First-principles data

formula; system; theory; remark; migration barrier (within the (0 0 1) plane) [eV]
4H-SiC; diffusion of interstitial Fe, net charge 0, unpaired electrons: 2; RPA+ on HSE06's orbitals; this method missed its lab check; 2.13